Simulation summary

compound  symmetry  method  unit cell volume [Å³]  number of formula units Z
W3Mo2Si10  Fmmm  r2SCAN meta-GGA  804.7  4